Q: What does DFT (r2SCAN) give for rock-salt lanthanum monosulphide?
A: The cell volume V is 204.2 Å³ and the number of atoms in the cell is 8.

Q: What does DFT (r2SCAN) give for RbPbScF6 (space group Imma)?
A: The unit-cell volume is 649.8 Å³ and the number of atoms in the cell is 36.

Q: What does hybrid DFT (HSE06) give for Cs2O3Pb2 (space group I4_1/a, #88)?
A: The unit cell volume is 2054 Å³ and the number of formula units Z is 8.

Task: estimate the DFT (r2SCAN) result for C2MgW (space group R-3m, #166).
Answer: unit cell volume (hexagonal axes, Z = 3) 130.1 Å³

Q: What does DFT (r2SCAN) give for TlCuScF6 (space group C2)?
A: The volume of the conventional unit cell (Z = 2) is 308.7 Å³.

Task: estimate the DFT (r2SCAN) result for B13Ir2W3 (space group P-6m2, #187).
Answer: volume of the conventional unit cell (Z = 1) 160.2 Å³

Task: estimate the r2SCAN+rVV10 result for KPb2BiSe4 (space group C2/m).
Answer: unit cell volume (16 atoms) 474.6 Å³

Q: What does DFT (r2SCAN) give for CuMgO6Si2 (space group P2_1/c, #14)?
A: The conventional cell volume (Z = 4) is 425.6 Å³.

Task: estimate the DFT (r2SCAN) result for Br3InK (space group P-3, #147).
Answer: unit cell volume 695.4 Å³ and number of formula units Z 4

Task: estimate the DFT (r2SCAN) result for AlInO (space group P2_1/c, #14).
Answer: cell volume 814.1 Å³ and number of atoms in the cell 48

Q: What does DFT-LDA give for HgPb4STe4 (space group R3m, #160)?
A: The cell volume (hexagonal axes, Z = 3) is 879.8 Å³.

Task: estimate the DFT (PBEsol) result for Ta6PtAl (space group Pm-3).
Answer: volume of the conventional unit cell (Z = 1) 136.0 Å³

Q: What does rev-vdW-DF2 give for Cs2SnClBr5 (space group I4mm)?
A: The unit-cell volume is 621.4 Å³ and the number of atoms in the cell is 18.

Q: What does SevenNet-0 (machine-learned potential) give for As3PPu4 (space group Pm-3m, #221)?
A: The unit-cell volume (8 atoms) is 197.3 Å³.

Q: What does DFT (r2SCAN) give for AgNO5Te (space group Pbcn, #60)?
A: The cell volume (Z = 4) is 419.5 Å³ and the volume per atom is 13.11 Å³.

Q: What does DFT (r2SCAN) give for CeThPoO6 (space group Cm)?
A: The unit cell volume (Z = 2) is 250.9 Å³ and the volume per atom is 13.94 Å³.

Task: estimate the OFR2 result for LaPbPd6 (space group P4/mmm, #123).
Answer: cell volume V (8 atoms) 138.7 Å³ and volume per atom 17.34 Å³

Q: What does PET-OMAD-S (machine-learned potential) give for AgGaO2 (silver gallate) (space group R3m, #160)?
A: The unit cell volume (hexagonal axes) is 158.7 Å³, the number of formula units Z is 3 and the volume per atom is 13.23 Å³.

Q: What does DFT (r2SCAN) give for Au2Ra3 (space group R-3, #148)?
A: The unit cell volume (hexagonal axes) is 1875 Å³ and the number of atoms in the cell is 45.

Q: What does DFT (r2SCAN) give for Ga3MoZr4 (space group I4/mcm, #140)?
A: The unit cell volume is 599.7 Å³ and the number of atoms in the cell is 32.

Task: estimate the DFT (PBEsol) result for AlGaSb2 (space group Cm, #8).
Answer: cell volume V 463.0 Å³, number of formula units Z 4 and volume per atom 28.94 Å³

Task: estimate the PET-OMAD-S (machine-learned potential) result for C2N3Nb5 (space group R-3m, #166).
Answer: cell volume V (hexagonal axes, 30 atoms) 323.0 Å³

Task: estimate the hybrid DFT (HSE06) result for BiNaNiO6W (space group R3, #146).
Answer: conventional cell volume (hexagonal axes, Z = 3) 357.6 Å³

Task: estimate the DFT (r2SCAN) result for CdMgTe2 (space group R3m, #160).
Answer: cell volume (hexagonal axes, 12 atoms) 413.6 Å³

Task: estimate the PET-OMAD-S (machine-learned potential) result for ZnGeN2 (zinc germanium dinitride) (space group P3m1, #156).
Answer: volume of the unit cell (4 atoms) 45.99 Å³

Q: What does DFT-LDA give for CsCl-type AuMg?
A: The unit cell volume (Z = 1) is 33.46 Å³.

Task: estimate the DFT (r2SCAN) result for Fe7Pt (space group Im-3m).
Answer: volume of the conventional unit cell 197.9 Å³ and number of atoms in the cell 16

Q: What does r2SCAN+rVV10 give for Cl6InMgY (space group P-31c, #163)?
A: The unit cell volume is 521.8 Å³ and the number of atoms in the cell is 18.

Q: What does TPSS give for Sn5Si6 (space group C2/c)?
A: The cell volume (Z = 4) is 952.8 Å³.

Q: What does DFT (PBEsol) give for cubic caesium tin bromide?
A: The cell volume V is 193.3 Å³ and the number of formula units Z is 1.

Task: estimate the r2SCAN+U result for Ni9O10Zn (space group P-1, #2).
Answer: volume of the unit cell 184.2 Å³, number of atoms in the cell 20 and volume per atom 9.210 Å³

Q: What does BEEF-vdW give for AlPtTa (space group F-43m, #216)?
A: The conventional cell volume is 224.3 Å³ and the number of atoms in the cell is 12.